Computed values

[HISS] MnTi₂Se₃S₃ (space group Cm) (remark: another spin order may be lower): magnetic moment = 3.00 μB per formula unit
[r2SCAN] CoP₂O₆ (space group C2/c): magnetic moment = 0.00 μB per formula unit
[PBEsol] LiSn₂ intermetallic (space group P4/mmm): magnetic moment = 0.00 μB per formula unit
[PBE] indium aluminum oxide (InAlO₃) (space group C2/m): magnetic moment = 0.00 μB per formula unit
[LDA] tin rhenium selenide (SnReSe₄) (space group P2/m) (remark: another spin order may be lower): magnetic moment = 0.69 μB per formula unit
[r2SCAN+U] WO₂F (space group Pc): magnetic moment = 0.00 μB per formula unit
[r2SCAN] PdRhSe4 (space group P2/m): magnetic moment = 0.00 μB per formula unit
[optPBE-vdW] zirconium vanadium selenide (ZrVSe₄) (space group P2/m): magnetic moment = 1.10 μB per formula unit
[HSE06] AsMnSe₃ (space group C2/m): magnetic moment = 0.00 μB per formula unit
[HSE06] Ba₃Bi₂P₄O₁₆ (space group C2/c): magnetic moment = 0.00 μB per formula unit
[HSEsol] barium platinum nickel antimonide (Ba₂PtNiSb₂) (space group P6̄m2): magnetic moment = 0.30 μB per formula unit
[PBE] IrNiGe4 (space group I4/mcm): magnetic moment = 0.00 μB per formula unit
[r2SCAN] strontium beryllium phosphide (SrBe₃P₃) (space group Pm3̄n): magnetic moment = 0.00 μB per formula unit
[r2SCAN] Nd₃Th₈ intermetallic (space group R3̄m) (remark: 4f moments left out): magnetic moment = 0.00 μB per formula unit
[r2SCAN] Rh3CuBe2 (space group P4/mmm): magnetic moment = 0.00 μB per formula unit
[r2SCAN+rVV10] barium silicide (BaSi₂) (space group I4₁/amd): magnetic moment = 0.00 μB per formula unit
[HSE06] calcium cadmium arsenide (Ca₂CdAs₂) (space group Pnma): magnetic moment = 0.00 μB per formula unit
[r2SCAN+rVV10] OsK₂Br₂Cl₄ (space group C2/m): magnetic moment = 0.00 μB per formula unit
[SOGGA] barium manganese lead germanide (Ba₂Mn₄PbGe₃) (space group Amm2) (remark: another spin order may be lower): magnetic moment = 8.04 μB per formula unit
[r2SCAN] Al₁₀Si₂P₇ (space group I4̄m2): magnetic moment = 0.00 μB per formula unit
[r2SCAN+SOC] NbTa₂Fe₃ intermetallic (space group P4/mmm): magnetic moment = 3.14 μB per formula unit
[r2SCAN+rVV10] MnPd₃ intermetallic (space group Pm3̄m) (remark: other calculations of this phase find no net moment): magnetic moment = 4.98 μB per formula unit
[r2SCAN+rVV10] CuHgH2F8 (space group P-1): magnetic moment = 0.34 μB per formula unit
[r2SCAN+rVV10] lead bismuth telluride (Pb₃Bi₂Te₆) (space group R3̄m): magnetic moment = 0.00 μB per formula unit
[r2SCAN+rVV10] cesium bismuth antimonide (Cs₂BiSb) (space group P2₁): magnetic moment = 0.00 μB per formula unit
[r2SCAN] AuBr (space group P4/nmm): magnetic moment = 0.00 μB per formula unit
[r2SCAN] LaRhBi intermetallic (space group F4̄3m): magnetic moment = 0.35 μB per formula unit
[r2SCAN] lutetium chromium oxide (Lu₃CrO₆) (space group Cmc2₁) (remark: another spin order may be lower): magnetic moment = 3.0 μB per formula unit
[r2SCAN+rVV10] bismuth cobalt iridium selenide (Bi₂CoIrSe₂) (space group P2₁2₁2₁): magnetic moment = 0.00 μB per formula unit
[r2SCAN+rVV10] barium copper indium phosphide (BaCuInP₂) (space group I4̄m2): magnetic moment = 0.00 μB per formula unit
[PBEsol] SmZn2Al2 (space group I4/mmm) (remark: not the ground state): magnetic moment = 5.79 μB per formula unit
[r2SCAN+rVV10] potassium nickel oxide (K₂Ni₃O₄) (space group R3̄m): magnetic moment = 0.00 μB per formula unit